We ran DFT-r2SCAN on hexagonal La₅AuSn₃ (P6₃/mcm, hexagonal) and found that its plasma frequency is 1.90 eV, its RMS Fermi velocity is 2.69 ×10⁵ m/s, its resistivity–mean free path product (ρλ) is 39.4 ×10⁻¹⁶ Ω m², its smallest principal plasma frequency is 1.36 eV, its largest principal plasma frequency is 2.67 eV and its ρλ along the most favorable axis is 20.2 ×10⁻¹⁶ Ω m².